DFT results

DFT (r2SCAN) predicts that VRhPt2 [Ama2] has a magnetization M of 0.04 μB/atom.
r²SCAN+rVV10 gives Ag2FeSnSe4 [Pmn2_1] a magnetization M of 0.00 μB/atom.
DFT (r2SCAN) gives Ba3Y4O9 [R-3c] a magnetization M of 0.00 μB/atom.
hybrid DFT (HSE06) predicts that FeNb2TeS5 [Cm] has a magnetization M of 0.25 μB/atom.
N12 predicts that the (11-20) PtNiO2 surface [R-3m] (8.5-Å-thick slab) (remark: not the ground state) has a magnetization M of 0.20 μB/atom.
DFT (r2SCAN) predicts that GdTiSbO6 [P312] has a magnetization M of 0.78 μB/atom.
r²SCAN+rVV10 predicts that Pd2Ir2S5 [P1] (remark: the magnetic order is undecided) has a magnetization M of 0.00 μB/atom.
hybrid DFT (HSE06) predicts that MnNbO3 [R-3] has a magnetization M of 0.80 μB/atom.
DFT (r2SCAN) predicts that Ni3Cu2 [R-3m] has a magnetization M of 0.35 μB/atom.
DFT (r2SCAN) gives Fe6AlSn [P4/mmm] a magnetization M of 1.90 μB/atom.
r²SCAN+rVV10 predicts that Mn4GaSe4S4 [F-43m] (remark: the magnetic order is undecided) has a magnetization M of 0.00 μB/atom.
DFT (r2SCAN) gives YCo2Sb2 [I4/mmm] a magnetization M of 0.35 μB/atom.